Calculations on InCrI6 (space group No. 5) with HSE yield a sizes of the largest moments within atomic spheres (Cr) of 3.18 μB.